First-principles data

r²SCAN+rVV10 run on LaAlO₃(011̄2) [R3̄c] on Sr₂Ge(001) [Pnma], coincidence cell 3 finished: minimum distance across the interface d_min = 2.39 Å
r²SCAN+rVV10 run on ScPt₃(110) [Pm3̄m] on Pb₃O₄(100) [Pbam] finished: minimum distance across the interface d_min = 1.94 Å, interfacial dipole shift = -1.14 eV
r²SCAN+rVV10 run on ZnS(0001)A [P6₃mc] [4H polytype] on C(111) [Fd3̄m] finished: minimum distance across the interface d_min = 1.90 Å
r²SCAN+rVV10 run on NbRh₃(110) [Pm3̄m] on La₂O₃(110) [Ia3̄] finished: minimum distance across the interface d_min = 1.92 Å, interfacial dipole shift = 2.62 eV